Simulation summary

Task: estimate the r²SCAN with HSE06 band edges result for N_O in LaSb5O12 in R-3m (18h site at (0.13, 0.87, 0.72), under the most favorable growth conditions for the defect).
Answer: formation energy ΔE_f with the Fermi level at the center of the bandgap 3.25 eV

Q: What does r²SCAN with HSE06 band edges give for interstitial Cd in brannerite-type CdV2O6 in C2/m (in the growth that favours it most) (remark: further charges may be stable)?
A: The formation energy ΔE_f with the Fermi level at the center of the bandgap is 1.68 eV.

Q: What does r²SCAN with HSE06 band edges give for interstitial O in Y3CuO6 in P-1 (in equilibrium with the phases into which the crystal would decompose) (remark: further charges may be stable)?
A: The formation energy ΔE_f with the Fermi level at the center of the bandgap is 0.95 eV.

Task: estimate the r²SCAN+rVV10 with HSE06 band edges result for Fe_Mg in ZnHgMg2Se4 in I-42m (in the growth environment that most promotes this defect).
Answer: formation energy ΔE_f with the Fermi level at the center of the bandgap 0.28 eV

Q: What does r²SCAN with HSE06 band edges give for Mg_Ga in CuAu-ordered Ga2AsP (in the growth environment that most promotes this defect) (remark: further charges may be stable)?
A: The formation energy ΔE_f with the Fermi level at the center of the bandgap is 0.31 eV.

Task: estimate the r²SCAN with HSE06 band edges result for O_i in BaMo4O16P2 in I-42m (in the growth environment that most promotes this defect) (remark: further charges may be stable).
Answer: formation energy ΔE_f with the Fermi level at the center of the bandgap 2.11 eV

Q: What does r²SCAN with HSE06 band edges give for La_Sr in ZnCaSrP2 in Cmc2_1 (in the growth environment that most promotes this defect)?
A: The formation energy ΔE_f with the Fermi level at the center of the bandgap is 0.20 eV.

Q: What does r²SCAN with HSE06 band edges give for O_i in rhombohedral perovskite AlBiO3 (in the growth environment that most promotes this defect) (remark: further charges may be stable)?
A: The formation energy ΔE_f with the Fermi level at the center of the bandgap is 3.31 eV.

Task: estimate the r²SCAN+rVV10 with HSE06 band edges result for interstitial W in 2H-WS2 in P63/mmc (in the growth that favours it most) (remark: further charges may be stable).
Answer: formation energy ΔE_f with the Fermi level at the center of the bandgap 3.66 eV

Q: What does r²SCAN+rVV10 with HSE06 band edges give for K_i in Au3K3Sb2 in R-3m (in the growth environment that most promotes this defect)?
A: The formation energy ΔE_f with the Fermi level at the center of the bandgap is 0.81 eV.